Simulation summary

According to DFT (r2SCAN), MgGa2SiAs4 (Fmm2) has a cell volume of 739.3 Å³, a number of formula units Z of 4 and a volume per atom of 23.10 Å³.